Calculated properties

Within r²SCAN+U+rVV10, KCo2Cl6 (potassium cobalt chloride) (C2/c, No. 15) is found to have an energy above hull (E_hull) of 146 meV per atom and a volumetric mass density of 2.42 g/cm³.
the Sr-Ca-Ag compound Sr3Ca2Ag (P-1, No. 2) was studied in r2SCAN, where its energy above hull (E_hull) equals 51 meV per atom, its E_coh equals 2.13 eV atom⁻¹ and its volumetric mass density equals 2.87 g/cm³.
Rb2TlInCl6 (rubidium thallium indium chloride) (P2_1/c, No. 14) was studied in r²SCAN+rVV10, where its energy above hull (E_hull) equals 23 meV per atom, its E_coh equals 3.24 eV atom⁻¹, its volumetric mass density equals 3.77 g/cm³ and its spin-orbit-corrected formation energy per atom equals -1.769 eV atom⁻¹.
Within r²SCAN+rVV10, C10H14 (P21/c) is found to have an energy above hull (E_hull) of 209 meV per atom, an E_coh of 4.55 eV atom⁻¹ and a volumetric mass density of 1.08 g/cm³.
C13H11N3O3 (Pc, No. 7) was studied in r²SCAN+rVV10, where its energy above hull (E_hull) equals 341 meV per atom, its E_coh equals 5.05 eV atom⁻¹ and its volumetric mass density equals 1.53 g/cm³.
Within r²SCAN+U, NaCr(CO3)2 (R-3, No. 148) is found to have an energy above hull (E_hull) of 0.0 meV per atom and a volumetric mass density of 3.19 g/cm³.
ErTm5N6 (C2/m) was studied in r2SCAN (remark: 4f levels left out), where its energy above hull (E_hull) equals 3 meV per atom and its volumetric mass density equals 11.05 g/cm³.
Li2PaSnCl8 (lithium protactinium tin chloride) (P-1, No. 2) was studied in r²SCAN+rVV10, where its energy above hull (E_hull) equals 58 meV per atom, its E_coh equals 3.92 eV atom⁻¹, its volumetric mass density equals 3.31 g/cm³ and its spin-orbit-corrected formation energy per atom equals -1.907 eV atom⁻¹.